Formula & Space group & System & Functional & Remark & Result \\
\hline
W$_{2}$MoSe$_{4}$S$_{2}$ & P3m1, No. 156 & - & r2SCAN with spin–orbit coupling & The undoped crystal's own electrons and holes change the coefficient by 10 μV/K or more up to 10¹⁸ per cm³ at 600 K and up to 10¹⁹ at 900 K, and the second set's often at heavier doping and lower temperature too. Those values, of which some even have their sign reversed, hang on the gap, and on giving electrons and holes the same relaxation time. r2SCAN usually makes a gap too narrow. HSE06 gives these bands a gap of 0.84 eV & Seebeck coefficient S (undoped, DOS scattering, 600 K) -207 μV/K; Seebeck coefficient S (undoped, DOS scattering, 900 K) -212 μV/K \\
Rb$_{2}$LiCl$_{3}$ & Cmcm, No. 63 & - & r2SCAN+rVV10 & - & electron effective mass along the c axis 0.42 m_e; electron effective mass along [100] 0.45 m_e; electron effective mass m$_{e}$* along the b direction 0.46 m_e \\
MgSn$_{2}$Zn$_{4}$O$_{7}$ & R3m, No. 160 & - & SOGGA & - & computed E$_{g}$ 0.00 eV \\
CaNi$_{4}$Zn & P$\bar{6}$m2, No. 187 & - & r2SCAN & - & width of the hyperbolic frequency range 0.00 eV; mean ε2 over 800–2500 nm (interband only, no Drude term) 46 \\
BaSrPdCu & R3m, No. 160 & - & r2SCAN+rVV10 & - & mean atomic volume 33.8 Å³ per atom \\
ScHfRh$_{4}$Si$_{2}$ & Amm2, No. 38 & - & r2SCAN & - & N(E$_{F}$) with SOC 0.39 per eV per atom; cohesive energy with SOC 6.07 eV atom⁻¹ \\
Fm$\bar{3}$m LiH (100)/I4/mmm Ba$_{2}$SnO$_{4}$ (001) & - & - & r2SCAN+rVV10 & - & work of interfacial separation 0.571 J/m²; shortest film–substrate distance 1.96 angstrom; interface dipole (ID) 1.75 eV \\
Y$_{5}$W$_{2}$C$_{7}$ & Cmmm, No. 65 & - & r2SCAN & - & Y-4d N(E$_{F}$) per eV per Y atom 0.19; W-5d N(E$_{F}$) per eV per W atom 0.44; C-2p N(E$_{F}$) per eV per C atom 0.057 \\
LiMnFeO$_{3}$ & Cm, No. 8 & - & r2SCAN+U & - & E$_{form}$ -1.92 eV atom⁻¹ \\
Hg$_{5}$Te$_{4}$Se & R3m, No. 160 & holes & HSE06 with spin–orbit coupling & - & Seebeck coefficient (1e+18 cm⁻³ doping, 600 K) -36 μV/K; Seebeck coefficient (1e+19 cm⁻³ doping, 600 K) 44 μV/K; Seebeck coefficient (1e+20 cm⁻³ doping, 600 K) 120 μV/K \\
VMnPd6 & P4/mmm & - & r2SCAN & - & electronic density of states at the Fermi level N(E$_{F}$) 0.65 per eV per atom \\
ZrCdMg$_{2}$ & P4/mmm, No. 123 & - & HSE06 & - & mean atomic volume 21.4 Å³ per atom \\